DFT results

Q: What does hybrid DFT (HSE06) give for Sn4CO [P2/m]?
A: The conventional cell volume is 118.8 Å³ and the number of atoms in the cell is 6.

Task: estimate the PET-MAD-S 1.6 (machine-learned potential) result for CaMgNbN3 [C2].
Answer: conventional cell volume (Z = 4) 336.4 Å³

Task: estimate the DFT (PBEsol) result for W8Al3C [P422].
Answer: conventional cell volume 170.6 Å³ and number of formula units Z 1

Q: What does DFT (r2SCAN) give for Y3Ni4 [Cmcm]?
A: The conventional cell volume (28 atoms) is 507.9 Å³ and the volume per atom is 18.14 Å³.

Q: What does DFT (PBEsol) give for Ge4SnSeTe4 [R3m]?
A: The conventional cell volume (hexagonal axes) is 786.7 Å³ and the number of atoms in the cell is 30.

Task: estimate the DFT (r2SCAN) result for Sc2PdZn5 [Cmcm].
Answer: conventional cell volume (32 atoms) 534.1 Å³ and volume per atom 16.69 Å³

Q: What does DFT (r2SCAN) give for Fe3IrCd [C2/m]?
A: The conventional cell volume is 2341 Å³ and the number of atoms in the cell is 160.

Q: What does DFT (r2SCAN) give for CsTa16C8P4Se8 [P-6m2]?
A: The conventional cell volume (37 atoms) is 679.3 Å³.